Task: estimate the PET-OMat-S (machine-learned potential) result for AgZrRuRh (F-43m, no. 216).
Answer: conventional cell volume 265.1 Å³ and number of formula units Z 4

Q: What does DFT-PBE give for BaSb2 (P2_1/m, no. 11)?
A: The conventional cell volume is 649.6 Å³, the number of formula units Z is 6 and the volume per atom is 36.09 Å³.